Mg2Cr8Pd9Pt4Cu (P4/mmm) by r2SCANh → magnetic moment 0.00 μB/formula unit
Ca$_{3}$NiTi$_{8}$F$_{40}$ (Cm) by PBE0 (remark: the magnetic order is undecided) → magnetic moment 2.00 μB/formula unit
SrRuO$_{4}$F (C2/m) by LDA (remark: other calculations of this phase find no net moment) → magnetic moment 0.95 μB/formula unit
KGaTe2 (Fdd2) by r2SCANh → magnetic moment 0.00 μB/formula unit
ZrMnAuIn (P4mm) by LDA (remark: another spin order may be lower) → magnetic moment 2.60 μB/formula unit
CdZnSb$_{4}$ (F222) by r2SCAN+rVV10 → magnetic moment 0.00 μB/formula unit
Y$_{2}$Zr$_{2}$O$_{2}$N$_{2}$I$_{3}$F (P$\bar{3}$m1) by r2SCAN+rVV10 → magnetic moment 0.00 μB/formula unit
Sc$_{2}$CoRuO$_{6}$ (C2/m) by optB88-vdW (remark: another spin order may be lower) → magnetic moment 2.93 μB/formula unit
Cu$_{3}$V$_{2}$O$_{6}$ (C2/m) by r2SCAN+U → magnetic moment 1.00 μB/formula unit
Na$_{5}$FeO$_{4}$ (Pbca) by r2SCAN+U → magnetic moment 0.00 μB/formula unit
Fe$_{2}$MnPd$_{3}$Ni$_{2}$ (Pmmm) by PBEsol (remark: not the ground state) → magnetic moment 10.44 μB/formula unit
FeIr$_{3}$ (P4/mmm) by vdW-DF-C09 → magnetic moment 0.00 μB/formula unit
SrNdThAl$_{6}$ (P6mm) by r2SCAN (remark: 4f moments left out) → magnetic moment 0.00 μB/formula unit
silver orthovanadate (R3m) by r2SCAN → magnetic moment 0.00 μB/formula unit
Lu$_{3}$As$_{2}$Se (P$\bar{3}$m1) by r2SCAN+rVV10 → magnetic moment 0.00 μB/formula unit
Sc$_{2}$In (P6$_{3}$/mmc) by r2SCAN (remark: the magnetic order is undecided) → magnetic moment 0.94 μB/formula unit
CaAl2O4 (P21/m) by r2SCANh → magnetic moment 0.00 μB/formula unit
Au$_{3}$Hg (Pm$\bar{3}$m) by PBEsol → magnetic moment 0.00 μB/formula unit
SrZnOTe (R3m) by r2SCAN → magnetic moment 0.00 μB/formula unit
TaAl (Fd-3m) by r2SCAN+rVV10 → magnetic moment 0.00 μB/formula unit
LiCo3O4 (Cmmm) by r2SCAN+U → magnetic moment 4.0 μB/formula unit
MgAlBO$_{4}$ (I$\bar{4}$) by r2SCAN → magnetic moment 0.00 μB/formula unit
MnRh$_{2}$ZnSb (P4/nmm) by PBEsol → magnetic moment 0.00 μB/formula unit
CePdSb (P6$_{3}$/mmc) by PBEsol (remark: other calculations of this phase find no net moment) → magnetic moment 1.00 μB/formula unit
Ba5Ru6O24 (P-1) by r2SCAN (remark: the magnetic order is undecided) → magnetic moment 6.00 μB/formula unit
BaS3 (P-421m) by r2SCAN → magnetic moment 0.00 μB/formula unit
trifluorosulfonium tetrafluoroborate (Pnma) by r2SCAN → magnetic moment 0.00 μB/formula unit
Bi(SO$_{4}$)F$_{3}$ (P2$_{1}$2$_{1}$2$_{1}$) by HSE06+D3 → magnetic moment 0.00 μB/formula unit
Mg$_{2}$NbN$_{3}$ (P$\bar{1}$) by r2SCAN → magnetic moment 0.00 μB/formula unit
NpRu$_{2}$Ge$_{2}$ (I4/mmm) by LDA (remark: other calculations of this phase find no net moment) → magnetic moment 3.55 μB/formula unit
ZnFe$_{2}$S$_{4}$ (Fd$\bar{3}$m) by PBEsol (remark: another spin order may be lower) → magnetic moment 2.00 μB/formula unit
FePt$_{4}$ (R$\bar{3}$m) by r2SCAN → magnetic moment 4.05 μB/formula unit